Simulation summary

Formula, Space group, Functional, Result
Ti3VN4, Pm-3m, DFT (r2SCAN), unit cell volume 75.12 Å³; number of atoms in the cell 8
ZrSiO₄, "Cmmm, no. 65", vdW-DF-cx, conventional cell volume (12 atoms) 125.0 Å³